Simulation summary

## ZnAlB6 [Cmce]
r2SCAN meta-GGA results
unit cell volume: 603.5 Å³
number of formula units Z: 8

## cubic Ni1 Pa1 Tl1 [F$\bar{4}$3m]
r2SCAN meta-GGA results
unit cell volume (Z = 4): 264.0 Å³

## In5GaAs4Sb2 [Pmm2]
PET-MAD-S 1.6 (machine-learned potential) results
unit cell volume: 353.8 Å³
number of atoms in the cell: 12

## chalcopyrite LiInTe$_2$
r2SCAN meta-GGA results
unit cell volume (16 atoms): 532.9 Å³

## rhombohedral N5 Sc4 Y1 [R$\bar{3}$m]
DFT (PBE) results
unit cell volume (hexagonal axes, Z = 3): 363.6 Å³

## tetragonal Ag2 Cu7 Pt3 [P$\bar{4}$m2]
DFT (PBEsol) results
unit cell volume: 158.2 Å³
number of formula units Z: 1

## Mg2BeCd2HgS6 [Pm]
DFT (PBEsol) results
unit cell volume (Z = 1): 264.8 Å³
volume per atom: 22.07 Å³

## orthorhombic Ca1 Ni1 Si2 [Cmcm]
TM results
unit cell volume: 261.7 Å³
number of atoms in the cell: 16

## orthorhombic ordered SiTe$_{0.25}$Se$_{0.75}$ [Pmn2$_1$]
r2SCAN+rVV10 results
unit cell volume: 356.2 Å³
number of atoms in the cell: 16

## orthorhombic Hf2 O16 Si4 Sn1 Zr1 [Immm]
SevenNet-l3i5 (machine-learned potential) results
unit cell volume (48 atoms): 498.7 Å³

## CsBaIrH6 [F-43m]
HSE06 hybrid DFT results
unit cell volume: 587.1 Å³
number of formula units Z: 4

## tetragonal Mn1 P1 V1 [P4/nmm]
DFT (PBE) results
unit cell volume (Z = 2): 72.66 Å³

## trigonal Hg1 Mg3 Mn2 Se6 [P3m1]
DFT (PBEsol) results
remark: not the ground state
unit cell volume: 312.4 Å³
number of formula units Z: 1

## trigonal Mo2 Nb1 S8 Ti1 [P3m1]
GFN1-xTB (tight binding) results
unit cell volume (Z = 1): 206.0 Å³

## tetragonal Mg1 Ti1 [P4/mmm]
DFT (PBE) results
unit cell volume: 38.93 Å³
number of formula units Z: 1

## triclinic C$_{18}$H$_{20}$N$_2$NiO$_4$ [P$\bar{1}$]
r2SCAN+rVV10 results
unit cell volume: 379.8 Å³
number of atoms in the cell: 45
volume per atom: 8.440 Å³